{"compound": "Ni5PdP2", "space_group": "Immm", "method": "DFT (r2SCAN)", "E_f [eV atom⁻¹]": -0.39}
{"compound": "Ag3In4Sn", "space_group": "P4mm", "method": "DFT (r2SCAN)", "E_f [eV atom⁻¹]": 0.04}
{"compound": "Cu3ZnGa", "space_group": "Cmcm", "method": "DFT (r2SCAN)", "E_f [eV atom⁻¹]": -0.06}
{"compound": "Cu2ZnGe0.75Sn0.25S4", "space_group": "I-42m", "system": "random alloy", "method": "DFT (r2SCAN)", "E_f [eV atom⁻¹]": -0.56}
{"compound": "Zr4PdPt", "space_group": "P4/mmm", "method": "DFT (r2SCAN)", "E_f [eV atom⁻¹]": -0.65}
{"compound": "Sc2CuAgTe4", "space_group": "Ima2", "method": "PET-MAD-S 1.6 (machine-learned potential)", "E_f [eV atom⁻¹]": -0.93}
{"compound": "NaPd2H", "space_group": "Fd-3m", "method": "DFT (r2SCAN)", "E_f [eV atom⁻¹]": -0.19}
{"compound": "C28H24CoN4O10", "space_group": "P-1", "method": "r2SCAN+rVV10", "E_f [eV atom⁻¹]": -0.23}
{"compound": "Cu2TiAl", "space_group": "Fm-3m", "method": "revTPSS", "E_f [eV atom⁻¹]": -0.31}
{"compound": "Ac2FeGaO6", "space_group": "C2/m", "method": "hybrid DFT (HSE06)", "E_f [eV atom⁻¹]": -2.74}
{"compound": "RbEuPSe4", "space_group": "P21/m", "method": "r2SCAN+rVV10", "E_f [eV atom⁻¹]": -1.17}
{"compound": "Cs2AgIn2GaTe6", "space_group": "C2/c", "method": "DFT (r2SCAN)", "E_f [eV atom⁻¹]": -0.75}
{"compound": "Zr2AgIn", "space_group": "Cmmm", "method": "hybrid DFT (HSE06)", "remark": "doubtful: it includes the strain energy of another functional's geometry", "E_f [eV atom⁻¹]": -0.19}
{"compound": "Si2CGe", "space_group": "P3m1", "method": "PBEsol+D3(BJ)", "remark": "doubtful: it includes the strain energy of another functional's geometry", "E_f [eV atom⁻¹]": 0.30}
{"compound": "CaLi2As2", "space_group": "P-3m1", "method": "hybrid DFT (HSE06)", "remark": "doubtful: it includes the strain energy of another functional's geometry", "E_f [eV atom⁻¹]": -0.60}
{"compound": "MgAg2Ga8", "space_group": "C2/m", "method": "DFT (r2SCAN)", "E_f [eV atom⁻¹]": 0.07}